Computed values

When Sc5Te4 (space group #87) is calculated with r²SCAN+rVV10, the net spin moment (with spin-orbit coupling) is 4.49 μB per formula unit.

We ran r2SCAN meta-GGA on Rb2Zn3AcF12 (space group #166) and found that its net spin moment (with spin-orbit coupling) is 1.00 μB per formula unit.

When Sr5Au2Bi (space group #140) is calculated with r2SCAN meta-GGA, the net spin moment (with spin-orbit coupling) is 0.37 μB per formula unit.

We ran r2SCAN meta-GGA on Sr12Sn4N3 (space group #123) and found that its net spin moment (with spin-orbit coupling) is 0.96 μB per formula unit.

When TaNi12Ga3 (space group #123) is calculated with r2SCAN meta-GGA, the net spin moment (with spin-orbit coupling) is 1.73 μB per formula unit.

When Ti5Al2Sn (space group #140) is calculated with r2SCAN meta-GGA, the net spin moment (with spin-orbit coupling) is 2.14 μB per formula unit.

When La6CuSb2 (space group P-62m) is calculated with r²SCAN+rVV10, the net spin moment (with spin-orbit coupling) is 2.77 μB per formula unit.

When La7As5Te (space group #63) is calculated with r²SCAN+rVV10, the net spin moment (with spin-orbit coupling) is 0.89 μB per formula unit.

When K5Hg3F12 (space group #189) is calculated with r2SCAN meta-GGA, the net spin moment (with spin-orbit coupling) is 0.97 μB per formula unit.

When La5Ge2Bi2 (space group #64) is calculated with r²SCAN+rVV10, the net spin moment (with spin-orbit coupling) is 0.78 μB per formula unit.

We ran r²SCAN+rVV10 on MgTi4Te8 (space group #166) and found that its net spin moment (with spin-orbit coupling) is 2.17 μB per formula unit.

When K5Bi2F12 (space group #12) is calculated with r2SCAN meta-GGA, the net spin moment (with spin-orbit coupling) is 0.80 μB per formula unit.

When Nb6RhSb (space group #200) is calculated with r2SCAN meta-GGA, the net spin moment (with spin-orbit coupling) is 0.07 μB per formula unit.

We ran r²SCAN+U on Bi17W3O33 (space group P1) and found that its net spin moment (with spin-orbit coupling) is 0.96 μB per formula unit.

We ran r2SCAN meta-GGA on Ag2ZnSbS4 (space group #82) and found that its net spin moment (with spin-orbit coupling) is 0.79 μB per formula unit.

When K2InPu3O12 (space group #5) is calculated with r2SCAN meta-GGA, the net spin moment (with spin-orbit coupling) is 4.72 μB per formula unit.

When Ce4N2Te2Se (space group C2/m) is calculated with r²SCAN+rVV10, the net spin moment (with spin-orbit coupling) is 3.81 μB per formula unit.

We ran r²SCAN+rVV10 on Y8PtP3Te4 (space group #166) and found that its net spin moment (with spin-orbit coupling) is 0.66 μB per formula unit.

We ran r²SCAN+U on Rb4NaPu3O12 (space group C2/m) and found that its net spin moment (with spin-orbit coupling) is 2.74 μB per formula unit.

We ran r2SCAN meta-GGA on Sc7Pt3 (space group P63mc) and found that its net spin moment (with spin-orbit coupling) is 2.50 μB per formula unit.

When ScTa4Ru5 (space group #123) is calculated with r2SCAN meta-GGA, the net spin moment (with spin-orbit coupling) is 1.36 μB per formula unit.